Computed values

[r2SCAN] cubic tantalum (Im3̄m, #229): volume of the conventional unit cell (2 atoms) = 36.12 Å³
[r2SCAN] monoclinic Ta₂HfMg₃Nd₂La₂Ba₂O₁₈ (P2₁/c, #14): volume of the unit cell = 782.4 Å³, number of formula units Z = 2
[r2SCAN] tetragonal BeCdS₂ (I4̄2d, #122): unit cell volume (16 atoms) = 304.6 Å³, volume per atom = 19.04 Å³
[r²SCAN+U+rVV10] monoclinic MoAgCl₆ (C2, #5): cell volume V = 409.6 Å³, number of atoms in the cell = 16, volume per atom = 25.60 Å³
[PET-OMat-S (machine-learned potential)] Ti4N5 (I4/m): unit-cell volume = 185.9 Å³, number of atoms in the cell = 18, volume per atom = 10.33 Å³
[MACE-MPA-0 (machine-learned potential)] tetragonal InZn₅Te (P4/mmm, #123): cell volume V = 145.2 Å³, number of formula units Z = 1
[PBEsol] tetragonal Au₃Zr (I4/mmm, #139): volume of the unit cell (Z = 2) = 142.8 Å³
[PBEsol] tetragonal Ru₂NbTa (P4/mmm, #123): unit-cell volume = 62.27 Å³, number of formula units Z = 1